DFT results

According to DFT-r2SCAN, YIrAl$_4$ intermetallic (Pmma, #51) has a unit cell volume (Z = 2) of 217.2 Å³.

At the DFT-r2SCAN level, TiV2N3 (Immm) shows a unit-cell volume of 110.3 Å³ and a number of formula units Z of 2.

According to DFT (LDA), Ru (Fm$\bar{3}$m, #225) has a volume of the conventional unit cell of 52.35 Å³ and a number of atoms in the cell of 4.

At the DFT-r2SCAN level, Ta$_2$O$_3$F$_3$ (Pmmm, #47) shows a unit cell volume of 123.4 Å³ and a number of atoms in the cell of 8.